First-principles data

orthorhombic Ag2Cu2Pd5Sn3 in Imm2, No. 44
functional: PET-MAD-S 1.6 (machine-learned potential)
unit cell volume: 392.4 Å³
number of formula units Z: 2